DFT results

r2SCAN+rVV10 gives AuSbAs (P213) a unit-cell volume of 269.9 Å³, a number of atoms in the cell of 12 and a volume per atom of 22.49 Å³.
DFT (PBEsol) predicts that Sr2SnTiO6 (P4/mmm) has a unit-cell volume of 126.2 Å³, a number of formula units Z of 1 and a volume per atom of 12.62 Å³.
r2SCAN+rVV10 predicts that Sr2LaY2Se4I2 (R-3m) has a unit-cell volume (hexagonal axes) of 997.3 Å³ and a number of formula units Z of 3.
DFT (r2SCAN) predicts that Mn3CoSi4 (R3) has a unit-cell volume (hexagonal axes, Z = 3) of 275.8 Å³.
HSE12s gives CuSnSbTe (R3m) a unit-cell volume (hexagonal axes) of 364.3 Å³ and a number of formula units Z of 3.
AM05 predicts that Ti3Al3Si2C4 (P-3m1) has a unit-cell volume of 140.6 Å³ and a number of formula units Z of 1.
DFT (PBEsol) predicts that Y3AlSb4 (R3m) has a unit-cell volume (hexagonal axes, Z = 3) of 892.6 Å³.
DFT (r2SCAN) predicts that NdMn2Ge2 (I4/mmm) has a unit-cell volume (Z = 2) of 190.1 Å³ and a volume per atom of 19.01 Å³.